Within r²SCAN, V3PN (Cmcm) is found to have a conventional cell volume (20 atoms) of 219.6 Å³. Within EAM (force field), FeCo4Pd5 (Pmmm) is found to have a conventional cell volume (10 atoms) of 132.0 Å³. Ta2VFe3 (R-3m) was studied in r²SCAN (remark: doubtful), where its conventional cell volume (hexagonal axes) equals 247.6 Å³ and its number of atoms in the cell equals 18. Within rVV10, LuHAt2 (P63/mmc) is found to have a conventional cell volume of 222.2 Å³, a number of atoms in the cell of 8 and a volume per atom of 27.77 Å³. Within r²SCAN+rVV10, B2S3 (P21/c) is found to have a conventional cell volume of 787.6 Å³ and a number of formula units Z of 8. MnGaAlTe3Se (P2) was studied in r²SCAN+rVV10, where its conventional cell volume equals 413.4 Å³ and its number of formula units Z equals 2. FeCo2Pt (P4/mmm) was studied in mBEEF, where its conventional cell volume (4 atoms) equals 49.36 Å³. NdS (Fm-3m) was studied in PET-OMat-S (machine-learned potential), where its conventional cell volume equals 190.3 Å³ and its number of atoms in the cell equals 8.